| crystal | case | functional | geometric thickness (center to center of the outermost atoms) [Å] | mean radial shift ⟨Δr⟩ of the defect's first neighbours (negative if inward) [Å] | maximum host-atom displacement [Å] |
|---|---|---|---|---|---|
| ordered Sn0.8Ge0.2SSe | neutral S-site vacancy (site 1 of 5) in a sheet, 30-atom cell | r²SCAN | 3.494 | 0.180 | 0.347 |